DFT results

Compound; Symmetry; Case; Functional; Remark; Result; lab value
W3Ta2MoAl2; Pm; -; HSE12s; -; calculated energy gap 0.00 eV; -
BaTaSe3; P63/mmc; -; r2SCAN+rVV10; -; "PDOS(EF) of barium 5d orbitals per eV per atom of Ba 0.15; PDOS(EF) of tantalum 5d orbitals per eV per atom of Ta 0.73; PDOS(EF) of selenium 4p orbitals per eV per atom of Se 0.11"; -
a-GeSiTe (atomic ratio Ge:Si:Te = 23:37:40); -; -; r2SCAN+rVV10; a learned potential made the glass; "harmonic specific heat at 500 K 0.308 kJ/(kg K); harmonic specific heat at 600 K 0.311 kJ/(kg K)"; -
Y6NiI10; P-1; -; r2SCAN+rVV10; -; "elastic stiffness constant C45 0.5 GPa; elastic stiffness constant C46 -1.0 GPa; elastic stiffness constant C56 -0.3 GPa"; -
zinc-blende magnesium selenide; -; -; HSE06+D3; -; "calculated Eg (direct) 3.82 eV; ρ 3.40 g/cm^3; E_compound − E_competing phases 92 meV atom⁻¹"; "band gap 4.05 eV (zinc blende, 300 K); MgSe (rock salt, Fm-3m): density 4.21 g/cm³"
cubic scandium(III) oxide; -; O-site B, growth conditions most conducive to defect formation; r2SCAN with HSE06 band edges; -; "formation energy (charge +3, Fermi level at VBM) -7.43 eV; formation energy (charge +2, Fermi level at VBM) -3.73 eV; formation energy (charge 0, Fermi level at VBM) 4.39 eV; formation energy (charge -1, Fermi level at VBM) 8.56 eV; formation energy (charge -2, Fermi level at VBM) 13.93 eV; formation energy (charge -3, Fermi level at VBM) 18.78 eV"; -
LaPdAuSn; P63mc; -; r²SCAN; -; "reflectance dip wavelength 490 nm; dip reflectance 36 %"; -
Sc2Pd3Zn4; C2/m; -; r²SCAN; -; "free-carrier plasma frequency 4.31 eV; √⟨v_F²⟩ 6.21 ×10⁵ m/s; interconnect figure of merit ρλ 16.9 ×10⁻¹⁶ Ω m²; lowest free-carrier plasma energy 3.50 eV; ωp,max 4.97 eV; resistivity × MFP along the best axis 12.8 ×10⁻¹⁶ Ω m²"; -
Nb3MoGa2C2; P3m1; -; r²SCAN; -; "free-carrier plasma energy without interband screening 4.12 eV; minimum unscreened plasma energy over polarizations 1.81 eV; energy of the lowest-lying plasmon 20.22 eV; percentage of solar radiation absorbed by an opaque slab 45 %; fraction of daylight transmitted by a 10-nm-thick film 23 %; hyperbolic spectral bandwidth Δ(ħω) 0.00 eV"; -
hexagonal TiB2(10-12) on top of rock-salt NiO(100); -; -; r2SCAN+rVV10; this method failed a lab check: work of separation; interface separation energy 3.10 J m⁻²; -
Sb2TeS2; R3m; -; HSE06 + SOC; -; "intrinsic Seebeck coefficient along the c axis at 600 K 359 μV K⁻¹; intrinsic Seebeck coefficient along the c axis at 900 K 319 μV K⁻¹"; -
BaHfN2; P4/nmm; N vacancy, site 2c at 0.25 0.25 0.68; r2SCAN with HSE06 band edges; further charges may be stable; "E(2+/+) - E_VBM 1.05 eV; E_CBM - E(2+/+) 1.24 eV; E(+/0) - E_VBM 2.28 eV; E_CBM - E(+/0) 0.01 eV"; -
KMnCl3·2H2O; P-1; -; HSE; -; "ε∞ 2.53; index of refraction 1.59; birefringence 0.081; sub-bandgap reflectance 0.052; electronic contribution to the polarizability 14.2 Å³ per formula unit"; -
hexagonal MnBi(10-10) on top of cubic LiCl(100); -; -; r2SCAN+rVV10; this method failed a lab check: work of separation; interface separation energy 0.21 J m⁻²; -
La2CdCl8; C2/m; -; r2SCAN+rVV10; -; "ΔE_hull 55 meV atom⁻¹; cohesive energy 4.27 eV atom⁻¹; ρ 3.82 g/cm^3"; -
BaCaMg; I4mm; -; r²SCAN; -; "worst-axis ρ0λ 34.8 ×10⁻¹⁶ Ω m²; spin polarization of the current -1 %"; -